Hg4ZnS3Se2 in R3m, #160 | GGA-PBEsol | modulus of rigidity (Hill average) 16.89 GPa | isotropic Young's modulus in the Voigt–Reuss–Hill (VRH) scheme 46.24 GPa | C11 84.67 GPa | C12 45.62 GPa | C13 42.60 GPa | C33 97.84 GPa
Ba2BiSb2 in Immm, #71 | r2SCAN+rVV10 | (ρλ)_max (worst transport axis) 249 ×10⁻¹⁶ Ω m²
UI2Cl in Cmcm, #63 | r2SCAN+rVV10 | electron effective mass m_e* along the a direction 0.31 mₑ | b-axis electron effective mass 2.5 mₑ | conduction-band effective mass along c 2.6 mₑ
Cd3PAt3 in Pm, #6 | r2SCAN+rVV10 | phosphorus electric field gradient (V_zz) 0.68 ×10²¹ V/m² | η of the EFG at P 0.29
InxAl1−xP (x = 0.625)/In0.3125Ga0.6875As0.9375P0.0625, coherently strained to (001)-oriented In0.625Al0.375P | HSE06 + spin-orbit coupling | E_v(first layer) - E_v(second layer) -0.687 eV | calculated bandgap of the second layer 0.899 eV
BaMoO4(101)/polar orthorhombic ZrO2(100) interface | r2SCAN+rVV10 | ideal work of separation 0.64 J m⁻² | minimum distance across the interface d_min 2.20 angstrom | interfacial dipole energy -2.08 eV
ZrNi6In in P4/mmm, #123 | r²SCAN | ε_2 at 0.5 eV excluding the intraband (Drude) term 38 | ε_2 at 0.75 eV excluding the intraband (Drude) term 46 | ε_2 at 1 eV excluding the intraband (Drude) term 51 | ε_2 at 1.25 eV excluding the intraband (Drude) term 49 | ε_2 at 1.5 eV excluding the intraband (Drude) term 45 | ε_2 at 2 eV excluding the intraband (Drude) term 26
Ho2CuSi4O12 in P-1 | r²SCAN (remark: 4f moments left out; the magnetic order is undecided) | max. atomic moment 0.72 μB | spontaneous magnetization 0.05 T | magnetic energy difference ΔE = E_other − E_FM (lowest-energy other order) 0.0 meV per magnetic atom
AlC2P in I-42d, #122 | DD-r2SCANH | lowest direct band-to-band transition energy minus band gap in DD-r2SCANH 0.00 eV
Tl2PbZrSe4 (310) in C2/c, #15 | r2SCAN+rVV10 | specific surface energy 0.4 J m⁻²
TiSn2PtSe8 in P2/m, #10 | r2SCAN+rVV10 (remark: doubtful: the gap is so narrow that the bands may be inverted) | hole effective mass (harmonic mean over directions) 0.512 mₑ
Pt5Al3 in Pbam, #55 | r²SCAN | closest Pt–Al contact distance 2.53 angstrom
Pt4Ge3Sb2Te3 in R3, #146, temperature: 300, bands: hse06, carriers: holes, doping: 19 | AMSET without the carriers' screening of phonons (r2SCAN's bands fitted to HSE06's, with spin-orbit coupling) | S (AMSET, p = 10¹⁹ cm⁻³, T = 300 K) 281 uV/K | peak thermoelectric power factor (PF) for holes calculated with AMSET at 300 K 159.9 μW/(cm K²) | peak thermoelectric power factor (PF) for holes along the most favorable axis calculated with AMSET at 300 K 161.2 μW/(cm K²) | AMSET peak σS² along the most favorable axis divided by σS² along the least favorable axis at equal p-type doping and 300 K 1.0 | peak p-type ZT at 300 K with an assumed lattice thermal conductivity 1.81
Co2NiGe2 in R3m, #160, -0.8% uniaxial strain parallel to [11-20] | GGA-PBEsol | lowest ω_opt(Γ) (< 0 if imaginary) 132.1 cm^-1
AlOsO4 in C2/m, #12 | r²SCAN | incompressibility 231 GPa
La4PdAg3 in Pmm2, #25, (001) in-plane biaxial strain of -1.5% | SevenNet-l3i5 (machine-learned potential) | strain energy 1.697 meV atom⁻¹ | average of the two in-plane principal stresses (tension taken as positive) -0.643 GPa
Rb2SrCaF6 in P21/c, #14 | r²SCAN | rubidium electric field gradient (V_zz) -2.44 ×10²¹ V/m² | η of the EFG at Rb 0.57 | Rb NQCC (absolute value) 7.87 MHz | highest NQR transition frequency for Rb 4.14 MHz | strontium electric field gradient (V_zz) 0.84 ×10²¹ V/m² | η of the EFG at Sr 0.14
amorphous Y81Al19 oxide | r2SCAN+rVV10 (remark: a learned potential made the glass) | mass density (ρ) 4.83 g/cm³
In3Te in Imm2, #44 | r2SCAN+rVV10 | (ρλ)_max (worst transport axis) 25.3 ×10⁻¹⁶ Ω m²
Sr2MgPt4Sb3 in P-4m2, #115 | r²SCAN | optical absorption per unit volume of a small spherical particle in water between 400 and 700 nm 23 μm²/μm³ | optical absorption per unit volume of a small spherical particle in water between 700 and 1350 nm 8.5 μm²/μm³
Sc5CoPt2In2 in P4/mbm, #127 | r²SCAN | calculated band gap 0.0 eV
InxGa1−xN (x = 0.125)/InxAl1−xN (x = 0.375), coherently strained to (0001)-oriented GaN | HSE06 + spin-orbit coupling | calculated bandgap of the first layer 2.746 eV | calculated bandgap of the second layer 2.795 eV
BiZnO2F in P4mm, #99 | r2SCAN+rVV10 | mean phonon frequency ⟨ω⟩ for Bi atoms 112 cm^-1 | mean phonon frequency ⟨ω⟩ for Zn atoms 198 cm^-1 | mean phonon frequency ⟨ω⟩ for O atoms 421 cm^-1 | mean phonon frequency ⟨ω⟩ for F atoms 214 cm^-1
NaPbCl3 in Pm | r²SCAN (remark: without LO-TO splitting) | highest Γ-point phonon frequency 216 cm^-1